Simulation summary

Formula  Symmetry  Method  Remark  Result
hexagonal Y₂SbAs  P6₃/mmc  r2SCAN+rVV10  -  magnetic moment per formula unit 0.00 μB
orthorhombic Sc₅Ni₄Si₆  Immm  DFT (PBE)  -  net magnetic moment 0.00 μB/formula unit
hexagonal V₄GeAsN₂  P6̄m2  r2SCAN meta-GGA  -  net moment per formula unit 0.39 μB
monoclinic La₂BiTh₂O₃NTe  Pm  HSE06 hybrid DFT  -  net magnetic moment 0.00 μB per formula unit
monoclinic nickel metaborate (NiB₂O₄)  C2/c  r2SCAN+U  -  magnetic moment 0.00 μB per formula unit
Co2NiPt  I4/mmm  DFT (PBE)  another spin order may be lower  total magnetic moment per formula unit 4.78 μB
monoclinic YNi₂PaO₆  P2₁/c  r2SCAN+U  -  total spin moment 0.00 μB per formula unit
orthorhombic BaMg₂Co  Cmcm  optB86b-vdW  -  total spin moment 0.20 μB per formula unit